Mg2Cd2ZnS5 [P1]; sX-LDA; calculated band-gap energy 2.6 eV